BFO (space group Cm, No. 8) was studied in a switching path (energies and Berry phases in r²SCAN+U), where its ideal polarisation reversal field equals 22.2 MV/cm.